Q: What does r²SCAN+U+rVV10 give for Mn2FeCl6 (Pbcn, no. 60)?
A: The largest site-resolved magnetic moment is 4.47 μB, the volume magnetization μ0M is 0.00 T and the energy change from FM to the most stable non-FM ordering is -34 meV per magnetic atom.

Task: estimate the r²SCAN+rVV10 result for Sr2I3 (P63mc).
Answer: computed band-gap energy 0.8 eV

Task: estimate the r²SCAN+rVV10 result for KVOF3 (Cm, no. 8).
Answer: largest site-resolved magnetic moment 0.72 μB, volume magnetization μ0M 0.00 T and energy change from FM to the most stable non-FM ordering -7 meV per magnetic atom

Q: What does PBEsol give for L21 YPd2In?
A: The cell volume per atom is 19 Å³ per atom.

Task: estimate the PET-MAD-S 1.6 (machine-learned potential) result for GaScN2 (P3m1, no. 156).
Answer: cell volume per atom 13 Å³ per atom

Task: estimate the r²SCAN+rVV10 result for Na3ThCl7 (P63mc, no. 186).
Answer: net magnetic moment μ 0.0 Bohr magnetons per atom

Task: estimate the r²SCAN+rVV10 result for LiSrBiSe3 (Imm2).
Answer: cell volume per atom 27 Å³ per atom

Q: What does HSE06@PBE give for CaBe2As2 (P-3m1, no. 164)?
A: The computed band-gap energy is 1.4 eV.